First-principles data

- Ba-Sr-Ca-Zn compound Ba6Sr2CaZn3 (Cmm2): PET-OMAD-S (machine-learned potential) volume of the conventional unit cell (24 atoms) 995.9 Å³, volume per atom 41.50 Å³
- zinc-blende aluminium nitride: PET-OMat-S (machine-learned potential) unit cell volume (8 atoms) 85.29 Å³, volume per atom 10.66 Å³
- Er-Fe-Ga compound ErFeGa5 (P4/mmm): PET-OMat-S (machine-learned potential) conventional cell volume 121.2 Å³, number of atoms in the cell 7, volume per atom 17.31 Å³
- Lu2Ni12AsP6 (Pm): PBE unit-cell volume 260.2 Å³, number of formula units Z 1
- lanthanum zinc nickel germanide LaZnNiGe2 (I-4m2): r2SCAN volume of the unit cell (Z = 2) 181.8 Å³, volume per atom 18.18 Å³
- calcium zirconium borate (R-3): r2SCAN volume of the unit cell (hexagonal axes) 339.9 Å³, number of atoms in the cell 30
- Ge6Se5Te (C2/m): PBEsol unit cell volume 530.7 Å³, number of atoms in the cell 24
- beryllium zinc cadmium sulfide Be2ZnCdS4 (Pc): PBEsol unit-cell volume 280.8 Å³, number of formula units Z 2
- cadmium mercury oxide CdHgO2 (P3m1): PET-OMat-S (machine-learned potential) unit cell volume 143.0 Å³, number of formula units Z 2
- hafnium niobium phosphide HfNbP2 (P-6m2): PBEsol unit cell volume 133.3 Å³, number of atoms in the cell 8
- copper gold selenide CuAuSe4 (P2/c): r2SCAN unit cell volume (12 atoms) 265.0 Å³, volume per atom 22.08 Å³
- Pt-In compound Pt2In3 (P63/mmc): r2SCAN cell volume V (Z = 2) 214.5 Å³, volume per atom 21.45 Å³
- lutetium zirconium fluoride Lu2ZrF10 (Pmma): r2SCAN unit cell volume 471.4 Å³, number of formula units Z 2
- tungsten vanadium nitride W3VN4 (Pm): PBEsol unit cell volume 90.42 Å³, number of atoms in the cell 8, volume per atom 11.30 Å³
- Bi2STeCl2 (P3m1): HSE06+D3 unit-cell volume (6 atoms) 186.9 Å³, volume per atom 31.16 Å³
- zinc aluminum nitride ZnAlN (Cc): r2SCAN volume of the unit cell 1182 Å³, number of formula units Z 32
- scandium indium aluminum nitride ScInAlN3 (Imm2): PBE volume of the unit cell (12 atoms) 133.2 Å³
- Hf2Nb3Pt (R-3m): PBEsol cell volume V (hexagonal axes) 334.5 Å³, number of formula units Z 3
- lead nickel fluoride PbNi2F9 (P321): r2SCAN unit cell volume 151.8 Å³, number of formula units Z 1, volume per atom 12.65 Å³
- tantalum sulfide Ta3S2 (I4/mmm): r2SCAN+D4 cell volume (10 atoms) 175.9 Å³, volume per atom 17.59 Å³
- Bi3As5Te6 (Pm): SG4 unit cell volume 388.0 Å³, number of formula units Z 1
- CuPt-ordered InGaSb2 (R3m): MACE-MPA-0 (machine-learned potential) unit cell volume (hexagonal axes, 12 atoms) 395.6 Å³
- rubidium thallium plutonium oxide Rb3Tl2PuO6 (C2/m): r2SCAN+U unit cell volume 481.9 Å³, number of atoms in the cell 24, volume per atom 20.08 Å³
- Zn3TeSe2 (I212121): Stillinger-Weber (force field) volume of the unit cell (Z = 4) 563.0 Å³, volume per atom 23.46 Å³